DFT results

Crystal  Space group  System  Method  Result
rhombohedral HgGa4As4S  R3m  n-type conduction  HSE06 with spin–orbit coupling  Seebeck coefficient at 900 K (doping 1e+18 per cm³) -308 μV/K; Seebeck coefficient at 900 K (doping 1e+19 per cm³) -140 μV/K
trigonal Ba3Bi2TeO9  P-3c1  n-type conduction  r²SCAN with spin–orbit coupling  Seebeck coefficient at 900 K (doping 1e+18 per cm³) -567 μV/K; Seebeck coefficient at 900 K (doping 1e+19 per cm³) -370 μV/K; Seebeck coefficient at 900 K (doping 1e+20 per cm³) -185 μV/K; Seebeck coefficient at 900 K (doping 1e+21 per cm³) -66 μV/K
orthorhombic TlPbI3 (thallium lead triiodide)  Cmcm  n-type conduction  HSE06 with spin–orbit coupling  Seebeck coefficient at 900 K (doping 1e+18 per cm³) -518 μV/K; Seebeck coefficient at 900 K (doping 1e+19 per cm³) -324 μV/K; Seebeck coefficient at 900 K (doping 1e+20 per cm³) -158 μV/K; Seebeck coefficient at 900 K (doping 1e+21 per cm³) -87 μV/K
rhombohedral MgS (magnesium monosulfide)  R3m  n-type conduction  r²SCAN with spin–orbit coupling  Seebeck coefficient at 900 K (doping 1e+18 per cm³) -483 μV/K; Seebeck coefficient at 900 K (doping 1e+19 per cm³) -289 μV/K; Seebeck coefficient at 900 K (doping 1e+20 per cm³) -135 μV/K
monoclinic Ca5(BO3)3F  Cm  mobile holes (h⁺)  r²SCAN with spin–orbit coupling  Seebeck coefficient at 900 K (doping 1e+18 per cm³) 791 μV/K; Seebeck coefficient at 900 K (doping 1e+19 per cm³) 593 μV/K; Seebeck coefficient at 900 K (doping 1e+20 per cm³) 394 μV/K; Seebeck coefficient at 900 K (doping 1e+21 per cm³) 194 μV/K
Ruddlesden-Popper Rb3Cd2Cl7  -  n-type conduction  HSE06 with spin–orbit coupling  Seebeck coefficient at 900 K (doping 1e+18 per cm³) -543 μV/K; Seebeck coefficient at 900 K (doping 1e+19 per cm³) -346 μV/K; Seebeck coefficient at 900 K (doping 1e+20 per cm³) -156 μV/K
tetragonal ordered BeSe0.5S0.5  P-4m2  n-type conduction  r²SCAN with spin–orbit coupling  Seebeck coefficient at 900 K (doping 1e+18 per cm³) -524 μV/K; Seebeck coefficient at 900 K (doping 1e+19 per cm³) -330 μV/K; Seebeck coefficient at 900 K (doping 1e+20 per cm³) -164 μV/K
α-rubidium azide  -  n-type conduction  HSE06 with spin–orbit coupling  Seebeck coefficient at 900 K (doping 1e+18 per cm³) -704 μV/K; Seebeck coefficient at 900 K (doping 1e+19 per cm³) -507 μV/K; Seebeck coefficient at 900 K (doping 1e+20 per cm³) -314 μV/K; Seebeck coefficient at 900 K (doping 1e+21 per cm³) -156 μV/K